## FeCo3Ga2 (space group P4/mmm), (110) surface, 6.0 Å slab
DFT-PBEsol results
net magnetic moment: 0.86 μB/atom

## Cu2MgGeTe4 (space group I-42m)
DFT-HSE06 results
calculated band gap: 0.98 eV

## a-Al23.5Mg6.6P5.4Si3.1O61.5
r²SCAN+rVV10 results
remark: a learned potential made the glass
density: 2.98 g/cm³

## Ti4RhN2 (space group Cmcm)
DFT-r2SCAN results
volume: 12.3 Å³/atom

## rutile SnO2 (space group P4_2/mnm), Zn–In complex (ZnSn–InSn)
DFT-HSE06 results
remark: shallow levels aren't counted
lowest stable charge: -3 e

## Ga(SH)S (space group Pna2_1), (210) surface
DFT-r2SCAN results
surface energy: 0.23 J/m2

## Ta5VMo6 (space group Immm)
DFT-r2SCAN results
shear modulus: 76.4 GPa
Young's modulus: 207 GPa
Poisson ratio: 0.36
density: 13 g/cm³
hydrostatic bulk modulus: 239 GPa
universal anisotropy index: 0.53

## Ga4SiO8 (space group C2/m)
DFT-PBEsol results
lowest optical phonon at the zone centre (negative if imaginary): 103.6 cm⁻¹
mean electronic relative permittivity: 3.784
long-wavelength refractive index (mean over directions): 1.945